Formula & Symmetry & Method & CB to CB+1 separation ΔE at the CBM k-point [eV] & Closest approach in energy of the top valence band to the next lower band around the VBM [eV] & Hole effective mass in the lightest direction [m0] & Largest principal effective mass of holes [m0] & Magnitude of the exchange splitting of the valence band edge [eV] & Vertical energy spacing from the valence band edge to the next band below [eV] \\
\hline
BaY2O4 & Pnma & r2SCAN+rVV10 & 0.67 & 0.00 & 2.57 & 5.15 & 0.00 & 0.04 \\
Lu2Zr2O7 & C2/m & DFT (r2SCAN) & 0.72 & 0.19 & 1.92 & 6.85 & 0.00 & 0.56 \\